glassy (Ta2O5)0.504(GeO2)0.496 by r2SCAN+rVV10 (remark: a learned potential made the glass) => electronic dielectric constant 3.73, relative permittivity ε_r (static) 14.1
glassy Si13Sb32Te55 by r2SCAN+rVV10 (remark: a learned potential made the glass) => electronic dielectric constant 15.3, relative permittivity ε_r (static) 31.5
glassy Ge25As14Sb17Se44 by r2SCAN+rVV10 (remark: a learned potential made the glass) => electronic dielectric constant 12.2, relative permittivity ε_r (static) 23.0
glassy Ge34As26Se40 by r2SCAN+rVV10 (remark: a learned potential made the glass) => electronic dielectric constant 11.4, relative permittivity ε_r (static) 17.8
glassy (HfO2)0.578(SiO2)0.353(Al2O3)0.07 by r2SCAN+rVV10 (remark: a learned potential made the glass) => electronic dielectric constant 3.28, relative permittivity ε_r (static) 11.3
glassy (TiO2)0.67(GeO2)0.33 by r2SCAN+rVV10 (remark: a learned potential made the glass) => electronic dielectric constant 4.20, relative permittivity ε_r (static) 15.9
amorphous Zr92Hf8 oxide by r2SCAN+rVV10 (remark: a learned potential made the glass) => electronic dielectric constant 4.71, relative permittivity ε_r (static) 24.4
glassy (Ta2O5)0.508(SiO2)0.387(La2O3)0.105 by r2SCAN+rVV10 (remark: a learned potential made the glass) => electronic dielectric constant 3.81, relative permittivity ε_r (static) 15.8
amorphous Ta58Pb42 oxide by r2SCAN+rVV10 (remark: a learned potential made the glass) => electronic dielectric constant 4.50, relative permittivity ε_r (static) 24.3
glassy (Al2O3)0.481(TiO2)0.281(HfO2)0.237 by r2SCAN+rVV10 (remark: a learned potential made the glass) => electronic dielectric constant 3.65, relative permittivity ε_r (static) 13.4
glassy (Al2O3)0.408(MgO)0.296(TiO2)0.296 by r2SCAN+rVV10 (remark: a learned potential made the glass) => electronic dielectric constant 3.32, relative permittivity ε_r (static) 12.0
glassy Si0.58Al0.33Sr0.09O0.698N0.698 by r2SCAN+rVV10 (remark: a learned potential made the glass) => electronic dielectric constant 3.30, relative permittivity ε_r (static) 8.41
amorphous Al74Y16B10 oxynitride with 49% N by r2SCAN+rVV10 (remark: a learned potential made the glass) => electronic dielectric constant 3.71, relative permittivity ε_r (static) 10.9
glassy (La2O3)0.536(HfO2)0.4(Ta2O5)0.064 by r2SCAN+rVV10 (remark: a learned potential made the glass) => electronic dielectric constant 4.32, relative permittivity ε_r (static) 26.0
glassy (In2O3)0.405(Ga2O3)0.319(ZnO)0.276 by r2SCAN+rVV10 (remark: a learned potential made the glass) => electronic dielectric constant 4.12, relative permittivity ε_r (static) 15.2
amorphous Zr60Si27Sr13 oxide by r2SCAN+rVV10 (remark: a learned potential made the glass) => electronic dielectric constant 3.74, relative permittivity ε_r (static) 15.7